Calculated properties

With r2SCAN+rVV10, we obtain for a film of CuAl(001) on ThO$_{2}$(111) (remark: this method failed a lab check: work of separation) an ideal work of separation of 1.17 J/m2.